compound & symmetry & functional & result \\
\hline
monoclinic HfW$_2$ZrSi$_4$ & Pm & DFT-PBEsol & unit cell volume 123.9 Å³; number of atoms in the cell 8; volume per atom 15.49 Å³ \\
CaGa6Al2 & Immm & DFT-r2SCAN & cell volume V (18 atoms) 351.2 Å³ \\
TiO(SO3) & Pnma & r2SCAN+U+rVV10 & unit cell volume (24 atoms) 290.2 Å³; volume per atom 12.09 Å³ \\
tetragonal CsRbH$_2$Cl$_4$ & I422 & SCAN+rVV10 & volume of the conventional unit cell 435.4 Å³; number of atoms in the cell 16; volume per atom 27.21 Å³ \\